Calculated properties

At the DFT (PBEsol) level, InK2Li3S4 (P4222, tetragonal) shows a unit cell volume of 1739 Å³, a number of formula units Z of 8 and a volume per atom of 21.74 Å³.
At the r2SCANh level, CaMoN16O24Zr22 (Pm, monoclinic) shows a unit cell volume (Z = 1) of 912.6 Å³.
At the DFT (PBE) level, NiPtRu2 (Cmmm, orthorhombic) shows a unit cell volume of 109.2 Å³ and a number of atoms in the cell of 8.
At the r2SCAN+U level, Mo31O48Sb (R3, rhombohedral) shows a cell volume (hexagonal axes) of 2914 Å³ and a number of formula units Z of 3.
According to SevenNet-0 (machine-learned potential), Te (Pmma) (remark: doubtful: it relaxed to a cell whose proportions differ from the given one's by over 8%) has a cell volume V (4 atoms) of 130.9 Å³.
According to DFT (r2SCAN), PPd2SiSr (I4mm, tetragonal) has a unit cell volume (Z = 2) of 179.7 Å³.
According to DFT (r2SCAN), Al4IrNi2Rh (R-3m, rhombohedral) has a unit-cell volume (hexagonal axes) of 304.5 Å³ and a number of atoms in the cell of 24.
At the PET-MAD-S 1.6+D3(BJ) (machine-learned potential) level, InSe3Y (R3c, rhombohedral) shows a unit cell volume (hexagonal axes, 30 atoms) of 811.9 Å³.
According to MACE-MPA-0 (machine-learned potential), Se3SnZn2 (Immm, orthorhombic) has a volume of the unit cell of 265.0 Å³ and a number of atoms in the cell of 12.
According to PET-OMat-S (machine-learned potential), Br2Cs2I4Sn (I4/mmm, tetragonal) has a conventional cell volume of 830.1 Å³ and a number of atoms in the cell of 18.
At the DFT (r2SCAN) level, InGa2AlO6 (P21/m) shows a cell volume V of 222.2 Å³ and a number of atoms in the cell of 20.
According to DFT (PBEsol), Al4AsSb3 (Amm2) has a unit cell volume of 442.5 Å³ and a number of formula units Z of 2.
According to DFT (r2SCAN), Au3Ni5 (Cmmm, orthorhombic) has a cell volume (16 atoms) of 211.4 Å³ and a volume per atom of 13.21 Å³.
According to DFT (r2SCAN), ordered Sn0.25Ge0.75O2 (C2/m, monoclinic) has a cell volume (24 atoms) of 240.1 Å³.
According to r2SCAN+rVV10, BeF8Pb3 (R3, rhombohedral) has a cell volume V (hexagonal axes) of 564.5 Å³ and a number of formula units Z of 3.
At the PET-MAD-S 1.6 (machine-learned potential) level, SnPb4SeTe4 (I4/mmm) shows a conventional cell volume of 674.2 Å³, a number of formula units Z of 2 and a volume per atom of 33.71 Å³.
At the revPBE level, B2 AgMg shows a unit cell volume (Z = 1) of 38.26 Å³ and a volume per atom of 19.13 Å³.
According to r2SCAN+rVV10, Cs3Tm2YS6 (C2/m) has a unit cell volume (24 atoms) of 671.8 Å³.
At the PBEsol+D3(BJ)-ATM level, Hf3O8Sn (P2, monoclinic) shows a unit cell volume of 143.0 Å³, a number of formula units Z of 1 and a volume per atom of 11.92 Å³.
According to r2SCAN+rVV10, AgPo2Br (P21/c) has a volume of the conventional unit cell (Z = 4) of 517.6 Å³.
At the PET-OMat-S (machine-learned potential) level, Bi2Ni3Te2 (C2/m, monoclinic) shows a volume of the conventional unit cell (14 atoms) of 295.9 Å³.
According to r2SCAN+U, CrO5SiTi (C2/c, monoclinic) has a unit cell volume (32 atoms) of 360.0 Å³.
At the rev-vdW-DF2 level, GaB3N2As2 (Pmm2) shows a unit cell volume of 111.2 Å³ and a number of atoms in the cell of 8.
At the hybrid DFT (HSE06) level, Cs2Na3LiAs2 (Pm) shows a volume of the conventional unit cell (8 atoms) of 259.5 Å³.
According to DFT (PBEsol), Ti2Zr (P-6m2, hexagonal) has a unit cell volume of 54.74 Å³, a number of formula units Z of 1 and a volume per atom of 18.25 Å³.
According to DFT (r2SCAN), Ge2Li2Sr (I4/mmm, tetragonal) has a unit cell volume (Z = 2) of 218.6 Å³.
At the DFT (PBEsol) level, MgHgCd6S4Se4 (Pm) shows a conventional cell volume of 418.0 Å³, a number of formula units Z of 1 and a volume per atom of 26.12 Å³.
At the DFT (r2SCAN) level, Al4GaPt (I41/amd, tetragonal) shows a unit-cell volume (24 atoms) of 421.9 Å³.
According to r2SCAN+rVV10, Ga7N2P4As (R3m) has a unit cell volume (hexagonal axes) of 748.2 Å³ and a number of atoms in the cell of 42.
At the GFN1-xTB (tight binding) level, zinc-blende aluminum monophosphide (F-43m, cubic) shows a unit cell volume of 172.0 Å³ and a number of formula units Z of 4.
At the SevenNet-0 (machine-learned potential) level, AgAl2Cu (P3m1, trigonal) shows a volume of the conventional unit cell (4 atoms) of 61.51 Å³.
According to DFT (r2SCAN), Al2CaH2 (P6/mmm, hexagonal) has a conventional cell volume of 69.95 Å³ and a number of formula units Z of 1.